Calculated properties

crystal  symmetry  system  functional  remark  result
orthorhombic calcium gallate (CaGa₂O₄)  #40  -  r²SCAN  -  crystal density 4.23 g/cm³
tetragonal TaFeSn₄  #125  -  r²SCAN  -  crystal density 9.32 g/cm³; signed distance to the hull of all other phases (positive above) 192 meV per atom; E_coh per atom 4.12 eV atom⁻¹; electronic density of states at the Fermi level N(EF) 0.69 per eV per atom
orthorhombic Ba₃RuP₃  #62  -  r²SCAN  -  crystal density 5.02 g/cm³; signed distance to the hull of all other phases (positive above) 214 meV per atom; E_coh per atom 4.21 eV atom⁻¹; electronic density of states at the Fermi level N(EF) 0.31 per eV per atom
Tb4Zn5Ge6  Cmc21  -  r²SCAN  -  crystal density 7.61 g/cm³; signed distance to the hull of all other phases (positive above) 97 meV per atom; electronic density of states at the Fermi level N(EF) 0.23 per eV per atom
triclinic Cd₈Zn₃PtTe₁₂  #1  spin polarization neglected  r2SCAN+rVV10  -  crystal density 6.12 g/cm³; E_coh per atom 2.59 eV atom⁻¹
MnMoCo2Ni4  P4/mmm  2 + 2 superlattice  GGA-PBEsol  -  crystal density 9.481 g/cm³; average nearest-neighbor distance ⟨dNN⟩ 2.466 Å; a-axis length 3.487 Å; unit-cell parameter c 14.50 Å; average distance from Mn to its 12 nearest neighbors 2.488 Å; average distance from Mo to its 12 nearest neighbors 2.511 Å
monoclinic Ta₃Te₄Se₂  #12  -  r2SCAN+rVV10  -  crystal density 8.81 g/cm³; signed distance to the hull of all other phases (positive above) 9 meV per atom; E_coh per atom 5.08 eV atom⁻¹; electronic density of states at the Fermi level N(EF) 0.34 per eV per atom
triclinic Mg₆AgGa₃  #2  spin polarization neglected  r²SCAN  -  crystal density 4.02 g/cm³; E_coh per atom 2.29 eV atom⁻¹; electronic density of states at the Fermi level N(EF) 0.312 per eV per atom
TlSn2Sb  P4/mmm  -  r2SCAN+rVV10  -  crystal density 8.41 g/cm³; signed distance to the hull of all other phases (positive above) 185 meV per atom; E_coh per atom 2.86 eV atom⁻¹; electronic density of states at the Fermi level N(EF) 0.51 per eV per atom
Ni₀.₇₅Mg₁.₂₅V₂O₇  #14  randomly mixed alloy  r2SCAN+U  -  crystal density 3.76 g/cm³; excess volume relative to Vegard's law -0.1 %
Zr2CrFe3  R-3m  -  r²SCAN  not the ground state; doubtful  crystal density 7.319 g/cm³; average nearest-neighbor distance ⟨dNN⟩ 2.668 Å; a-axis length 5.043 Å; unit-cell parameter c 12.42 Å; avg. NN distance at the Cr site (6 neighbors) 2.531 Å
orthorhombic SrLaAu₃  #63  -  GGA-PBEsol  -  crystal density 10.50 g/cm³; signed distance to the hull of all other phases (positive above) 32 meV per atom; electronic density of states at the Fermi level N(EF) 0.50 per eV per atom